Calculated properties

Calculations on Ba2Al3GaSe8 in Pm with PET-OMat-S (machine-learned potential) yield a cell volume V of 422.7 Å³, a number of formula units Z of 1 and a volume per atom of 30.19 Å³.